Task: estimate the r2SCAN+U result for zinc nickel oxide (ZnNiO2) (R-3m).
Answer: absolute value of the nuclear quadrupole coupling constant of nickel 0.281 MHz, highest Ni NQR frequency 0.141 MHz, oxygen electric field gradient (Vzz) -0.078 ×10²¹ V/m², electric field gradient asymmetry η at the oxygen nucleus 0.00, absolute value of the nuclear quadrupole coupling constant of oxygen 0.048 MHz and highest O NQR frequency 0.014 MHz